Simulation summary

compound; symmetry; case; method; remark; magnetic moment per atom [Bohr magnetons per atom]
CrNi6Sn; P4/mmm; +2% uniaxial strain along [001]; r2SCAN; -; 0.26
β-Ti3Au; Pm-3n; -; r2SCAN0; in its own antiferromagnetic order; 0.00
K2SiO3; Cmce, #64; -; r2SCAN; -; 0.00
SrCoPdO6; P-31m, #162; -; r2SCAN; doubtful: a missing or small moment may come from starting with too little spin, or none; 0.23
Nb4Ni2C; Fd-3m, #227; -; r2SCAN; -; 0.00
LuPt2B; P6222; -; r2SCAN; -; 0.00
Co2Zn2Ge; P-3m1, #164; -; r2SCAN; -; 0.00
MgZrCoPt; F-43m, #216; -; r2SCAN; -; 0.00
Na2Ba2O; P63/mmc, #194; -; r2SCAN; -; 0.00
Cs2Co2PtTe6; P21/c, #14; -; r2SCAN; -; 0.00
ZnGa4As4S; R3m, #160; -; r2SCAN; -; 0.00
HfCrN; P4/nmm, #129; (1 0 0)-oriented surface, 4.6 Å slab; HSE06; doubtful; 0.56
CaZrN2; R-3m, #166; -; r2SCAN; -; 0.00
CoAu2CuIn2; P3m1, #156; -; PBEsol; -; 0.12
Mg4TiIn; Amm2; -; vdW-DF; -; 0.27
Lu2PuO6; Immm, #71; -; r2SCAN; -; 0.00